Computed values

Zr3Cu4Ga4 in Immm
functional: DFT (r2SCAN)
energy above the convex hull: 0.0 meV/atom
cohesion energy: 4.48 eV per atom
DOS at the Fermi level: 0.31 per eV per atom
bare Sommerfeld coefficient: 8.0 mJ/(mol K²)
density: 7.72 g/cc

Y2Ni3Al in P6_3/mmc
functional: DFT (r2SCAN)
energy above the convex hull: 42 meV/atom
cohesion energy: 4.76 eV per atom
DOS at the Fermi level: 0.72 per eV per atom
bare Sommerfeld coefficient: 10.14 mJ/(mol K²)
density: 6.52 g/cc

CaCu2Zn5 in Immm
functional: DFT (r2SCAN)
energy above the convex hull: 81 meV/atom
cohesion energy: 2.30 eV per atom
DOS at the Fermi level: 0.38 per eV per atom
bare Sommerfeld coefficient: 7.20 mJ/(mol K²)
density: 6.27 g/cc

Y5NpN6 in C2/m
functional: DFT (r2SCAN)
energy above the convex hull: 0.0 meV/atom
cohesion energy: 6.38 eV per atom
DOS at the Fermi level: 0.18 per eV per atom
bare Sommerfeld coefficient: 5.2 mJ/(mol K²)
density: 7.21 g/cc
formation energy per atom including spin-orbit coupling: -1.907 eV per atom

VSbS2 in C2/c
functional: DFT (r2SCAN)
energy above the convex hull: 83 meV/atom
cohesion energy: 4.04 eV per atom
DOS at the Fermi level: 0.36 per eV per atom
bare Sommerfeld coefficient: 3.40 mJ/(mol K²)
density: 4.74 g/cc
formation energy per atom including spin-orbit coupling: -0.761 eV per atom

Hf4Rh3Zn in I4/mmm
functional: DFT (r2SCAN)
energy above the convex hull: 69 meV/atom
cohesion energy: 6.11 eV per atom
DOS at the Fermi level: 0.57 per eV per atom
bare Sommerfeld coefficient: 10.72 mJ/(mol K²)
density: 12.83 g/cc
formation energy per atom including spin-orbit coupling: -0.709 eV per atom

Rh4Ge3P in Pm
functional: DFT (r2SCAN)
energy above the convex hull: 15 meV/atom
cohesion energy: 5.23 eV per atom
DOS at the Fermi level: 0.25 per eV per atom
bare Sommerfeld coefficient: 4.64 mJ/(mol K²)
density: 9.27 g/cc

ZrNb2Mo in Immm
functional: DFT (r2SCAN)
energy above the convex hull: 61 meV/atom
cohesion energy: 6.06 eV per atom
DOS at the Fermi level: 1.07 per eV per atom
bare Sommerfeld coefficient: 10.04 mJ/(mol K²)
density: 8.39 g/cc

SmCoGe2 in Cmcm
functional: DFT (r2SCAN)
energy above the convex hull: 0.0 meV/atom
DOS at the Fermi level: 0.44 per eV per atom
bare Sommerfeld coefficient: 4.20 mJ/(mol K²)
density: 8.18 g/cc

Zr4PtZn3 in Pmm2
functional: DFT (r2SCAN)
energy above the convex hull: 62 meV/atom
cohesion energy: 4.59 eV per atom
DOS at the Fermi level: 0.75 per eV per atom
bare Sommerfeld coefficient: 14.24 mJ/(mol K²)
density: 8.29 g/cc
formation energy per atom including spin-orbit coupling: -0.482 eV per atom

CaRh2Si in P6_3/mmc
functional: DFT (r2SCAN)
energy above the convex hull: 0.0 meV/atom
cohesion energy: 5.27 eV per atom
DOS at the Fermi level: 0.48 per eV per atom
bare Sommerfeld coefficient: 4.52 mJ/(mol K²)
density: 6.82 g/cc

Ca8NiAu2 in C2/m
functional: DFT (r2SCAN)
energy above the convex hull: 52 meV/atom
cohesion energy: 2.90 eV per atom
DOS at the Fermi level: 0.65 per eV per atom
bare Sommerfeld coefficient: 16.9 mJ/(mol K²)
density: 3.48 g/cc
formation energy per atom including spin-orbit coupling: -0.344 eV per atom